Computed values

We ran r²SCAN+rVV10 and r²SCAN on Cd2 Se1 Te1 (No. 122) (remark: signs depend on the cell's orientation) and found that its piezoelectric strain coefficient d14 is -7.3 pC/N and its piezoelectric strain coefficient d36 is -6.8 pC/N.

When NiCoP2O7 (C2) is calculated with r²SCAN+U and HSE06 (remark: signs depend on the cell's orientation), the piezoelectric strain coefficient d34 is -3.1 pC/N and the piezoelectric strain coefficient d36 is -18.7 pC/N.

We ran r2SCAN on Rh1 Sn1 Sr4 (No. 15) and found that its atomization energy per atom is 3.07 eV per atom, its crystallographic density D_x is 4.38 g/cc and its heat of formation with spin-orbit effects included is -0.425 eV per atom.

We ran HSE06 on N5 Si3 Y1 (No. 19) and found that its ε_inf is 4.64, its RI is 2.15, its optical anisotropy Δn is 0.011, its electronic zero-frequency reflectivity R(0) is 0.134 and its electronic polarisability is 13.3 Å³ per formula unit.

We ran PBEsol on WAs2 (C2/m) (-1% biaxial strain in the (001) plane) and found that its V/N is 16 Å³ per atom.

When holes in chalcostibite copper antimony disulphide (No. 62) is calculated with r²SCAN + spin-orbit coupling (remark: The undoped crystal's own electrons and holes change the coefficient by 10 μV/K or more up to 10¹⁹ per cm³ at 900 K, and the second set's often at heavier doping and lower temperature too. Those values, of which some even have their sign reversed, hang on the gap, and on giving electrons and holes the same relaxation time. r2SCAN usually makes a gap too narrow), the Seebeck coefficient at 600 K and a carrier concentration of 1e+18 cm⁻³ is 742 μV K⁻¹, the Seebeck coefficient at 600 K and a carrier concentration of 1e+19 cm⁻³ is 548 μV K⁻¹, the Seebeck coefficient at 600 K and a carrier concentration of 1e+20 cm⁻³ is 351 μV K⁻¹ and the Seebeck coefficient at 600 K and a carrier concentration of 1e+21 cm⁻³ is 168 μV K⁻¹.

When Ca1 Mo1 Zr2 (No. 123) is calculated with PET-OMat-S (machine-learned potential), the elastic constant C44 is 17.60 GPa, the Hill-averaged Poisson ratio is 0.340, the longitudinal wave speed c_L in a polycrystal is 3.959 km/s, the isotropic aggregate V_S is 1.951 km/s and the Debye temperature (elastic) is 222.7 K.

When Sn1 Sr2 (No. 62) is calculated with r2SCAN, the band-gap shift per unit pressure is -89.3 meV/GPa, the calculated V(dE_g/dV) is 2.33 eV, the calculated derivative of the smallest direct gap with respect to ln V is 2.33 eV and the bulk modulus B is 26.1 GPa.

We ran BEEF-vdW on a (010)-oriented Cu2 Ge1 Hg1 S3 Te1 surface (No. 8) (7.9 Å thick film) and found that its surface EA is 4.5 eV.

We ran PBEsol on the neutral Al vacancy (next to 6 Al and 6 Ga) in Al3 Ga2 (No. 166) (65-atom supercell) and found that its mean radial displacement of the defect's first coordination shell (positive outward) is -0.068 Å and its largest displacement magnitude among host-lattice atoms is 0.110 Å.

When LiBC (lithium borocarbide) (No. 194) is calculated with r2SCAN, the net spin moment is 0.0 μB per atom.

We ran r2SCAN on Ca2Ir4InGe3 (P-4m2) and found that its density of states at the Fermi level with spin-orbit coupling is 0.41 per eV per atom.

When Ca3Fe2Si3O12 (Ia-3d) is calculated with LAK, the isotropic shear modulus is 86.1 GPa, the isotropic Young's modulus is 217 GPa, the ν_iso is 0.260, the elastic constant C11 is 278 GPa, the elastic constant C12 is 87.4 GPa and the elastic constant C13 is 87.4 GPa. Experimentally, it has a shear modulus of 90 GPa (andradite garnet), a C11 of 289 GPa (andradite, garnet, single crystal, 298 K, 96 mol% andradite) and a C12 of 92 GPa (andradite, garnet, single crystal, 298 K, 96 mol% andradite).

When Pd2 Zn3 Zr1 (No. 99) is calculated with r2SCAN, the L* (CIELAB colour) is 78, the redness (a*) is 3, the b* is 9 and the CIELAB chroma is 10.

We ran r²SCAN+U+rVV10 on MgMn3I8 (R-3m) and found that its Mn-projected spin moment magnitude from a calculation with spin-orbit coupling is 4.63 Bohr magnetons.

When Ag2 Al1 Zn8 (No. 12) is calculated with r2SCAN, the hyperbolic bandwidth is 0.00 eV and the average interband ε₂ between 800 and 2500 nm is 74.

We ran HSEsol on RuPt (P4/nmm) and found that its average DOS within approximately ±0.2 eV of the Fermi level is 0.636 states/eV per atom and its avg. Fermi velocity v_F is 7.000 10⁵ m/s.

When Ti2MnRh3 (Cmmm) is calculated with r2SCAN, the incompressibility is 196 GPa.

When a dilute solid solution of silver in N1 Ti3 Zn1 (No. 221) is calculated with r2SCAN (remark: it replaces Zn; with a chemical potential of -0.54 eV for the replaced atom), the solution energy relative to the elemental solute is 0.00 eV.

When Ag1 Gd1 Rb1 Te3 (No. 63) is calculated with r²SCAN+rVV10, the Gd 4f-band center vs. E_F (occupied states) is -4.84 eV, the Te 5s orbital occupancy per atom is 1.8, the Te 5s-band center vs. E_F (occupied states) is -10.23 eV, the Te 5p orbital occupancy per atom is 4.6 and the Te 5p-band center vs. E_F (occupied states) is -1.58 eV.

When Ru2 Te2 Y7 (No. 44) is calculated with r2SCAN, the ruthenium electric field gradient (V_zz) is -7.39 ×10²¹ V/m², the η_Q(Ru) is 0.99, the abs(C_Q) for Ru is 82.2 MHz and the highest pure quadrupole resonance frequency of ruthenium is 21.8 MHz.

We ran r2SCAN on Bi1 Hf1 Ni1 (No. 216) and found that its shear modulus G is 39 GPa and its tensile modulus is 106 GPa.

We ran PBEsol on Al4 Ge1 Ni5 (No. 123) and found that its incompressibility is 170 GPa.

When Cs4 F10 Pb3 (No. 139) is calculated with r2SCAN, the V/N is 23 Å³ per atom.

When C4 Mo1 Si1 V2 (No. 156) (-1% isotropic strain within the (0001) plane) is calculated with PET-MAD-S 1.6 (machine-learned potential) (remark: without LO-TO splitting), the highest optical phonon frequency at Γ is 789 cm⁻¹.

We ran r2SCAN on Lu1 S2 (No. 12) and found that its unit-cell parameter a is 8.731 Å, its unit-cell parameter b is 4.147 Å, its lattice parameter c is 7.194 Å, its crystallographic density D_x is 6.125 g/cc, its average nearest-neighbor distance ⟨d_NN⟩ is 2.473 Å and its angle between the a and c axes of the conventional cell is 95.39 deg.

We ran r²SCAN+rVV10 on Ag2 Cs4 P1 Sb1 (No. 38) and found that its energy above hull (E_hull) is 11 meV/atom, its atomization energy per atom is 2.44 eV per atom, its crystallographic density D_x is 4.99 g/cc and its heat of formation with spin-orbit effects included is -0.471 eV per atom.

When holes in δ′-strontium metasilicate is calculated with r²SCAN + spin-orbit coupling (remark: The holes are so heavy that they may hop rather than move in bands, which the calculation assumes), the Seebeck coefficient at 300 K and a carrier concentration of 1e+18 cm⁻³ is 754 μV K⁻¹, the Seebeck coefficient at 300 K and a carrier concentration of 1e+19 cm⁻³ is 555 μV K⁻¹, the Seebeck coefficient at 300 K and a carrier concentration of 1e+20 cm⁻³ is 357 μV K⁻¹ and the Seebeck coefficient at 300 K and a carrier concentration of 1e+21 cm⁻³ is 155 μV K⁻¹.

When Sm on Sn's site in SnS2 (R-3m) (site 6c at 0 0 0.44) is calculated with HSE06 (remark: 4f levels left out), the (0/+) charge transition level above the VBM is 0.05 eV, the (0/+) charge transition level below the CBM is 2.22 eV, the (−/0) charge transition level above the VBM is 0.50 eV and the (−/0) charge transition level below the CBM is 1.77 eV.

We ran r2SCAN on a (100)-oriented cubic rhenium(VI) oxide surface (terminated by half a plane of O, with ReO2 beneath) and found that its vacuum work function is 5.9 eV. In experiments on ReO3 (Pm-3m), the work function is 6.75 eV (polycrystalline thin film).

When N on the S site in Ho3 S6 Tb1 (No. 11) (crystallographic site 2e, x/a = 0.4, y/b = 0.25, z/c = 0.56) is calculated with r²SCAN with HSE06 band edges (remark: further charges may be stable; 4f levels left out), the (−/0) charge transition level above the VBM is 0.29 eV and the (−/0) charge transition level below the CBM is 1.60 eV.

When Ni1 Pd2 (No. 139) is calculated with r2SCAN, the V/N is 14 Å³ per atom.